First-principles data

Crystal  Symmetry  Case  Method  Surface electron affinity [eV]  experiment
SnO (tin(II) oxide)  Cmce  (111) surface, outermost layer SnO, subsurface O, from the bulk band edges  HSE06  3.2  SnO (P4/nmm): surface electron affinity = 3.8 eV (printed film about 4 nm thick, UPS)
Pb₄SSe₄Sn (100) surface  C2/m  t_film = 12.3 Å  MS-PBEl  3.7  -
Cs2MgI4  I4/mmm  (100) surface, 11.6 Å film  PBEsol+D3  2.5  -
Cl₁₃Mo₆Na (001) surface  P1̄  outermost layer Na, subsurface Cl, from the bulk band edges  HSE06  2.8  -